Calculated properties

Within r²SCAN, AlCoZr₄ (space group P4/mcc, No. 124) is found to have a d ln M/d ln V of 3.55 and a K of 108 GPa.

Within r2SCAN+rVV10 shifted to the HSE06 gap, C18H19NO2 (space group P-1) is found to have an E_onset (direct absorption, α = 1/μm) of 4.17 eV, a calculated absorption edge offset above Eg of 0.00 eV, an E_onset (direct absorption, α = 10/μm) of 4.30 eV, an optical absorption coefficient for vertical transitions at a wavelength of 589 nm of 0.00 per μm and a theoretical maximum power conversion efficiency of a 0.5 μm thick solar cell from direct absorption of 0.0 %.

Ga₂Co₃Ge (space group Cmmm, No. 65) was studied in r2SCAN+SOC, where its spin-only magnetisation equals 0.31 T.

Within HSE, Cl on O's site in SrY2O4 (space group Cmcm) (site 4c at 0 0.45 0.25) is found to have a transition level ε(+/0) measured from the VBM of 4.67 eV and a transition level ε(+/0) measured down from the CBM of 0.03 eV.